DFT results

Task: estimate the r²SCAN result for tetragonal TiNiPt$_6$ (space group #123).
Answer: nearest neighbours (Pt–Pt) 2.74 Å, nearest neighbours (Ti–Pt) 2.74 Å and nearest neighbours (Ni–Pt) 2.75 Å

Q: What does r²SCAN give for RaGeF6 (space group R-3)?
A: The nearest neighbours (Ge–F) is 1.80 Å and the nearest neighbours (Ra–F) is 2.87 Å.

Task: estimate the r²SCAN result for monoclinic SrBi$_2$Mo$_4$O$_{16}$ (space group #15).
Answer: nearest neighbours (Mo–O) 1.71 Å, nearest neighbours (Bi–O) 2.27 Å and nearest neighbours (Sr–O) 2.60 Å

Q: What does r²SCAN give for orthorhombic Pd$_6$Cu$_5$Si (space group #65)?
A: The nearest neighbours (Pd–Si) is 2.48 Å and the nearest neighbours (Pd–Cu) is 2.52 Å.

Task: estimate the r²SCAN result for Sr2Rh4InSb3 (space group P-4m2).
Answer: nearest neighbours (Rh–Sb) 2.59 Å, nearest neighbours (Rh–In) 2.66 Å and nearest neighbours (Sr–Sb) 3.45 Å

Task: estimate the r2SCAN+U+rVV10 result for monoclinic Cu$_2$PtF$_6$ (space group #15).
Answer: nearest neighbours (Cu–F) 1.87 Å and nearest neighbours (Pt–F) 1.96 Å

Task: estimate the r²SCAN result for Sc3ZrIr4 (space group R-3m).
Answer: nearest neighbours (Sc–Ir) 2.78 Å and nearest neighbours (Zr–Ir) 2.79 Å

Task: estimate the r²SCAN result for trigonal Cs$_3$SrZn$_2$F$_9$ (space group #164).
Answer: nearest neighbours (Zn–F) 2.04 Å, nearest neighbours (Sr–F) 2.40 Å and nearest neighbours (Cs–F) 3.05 Å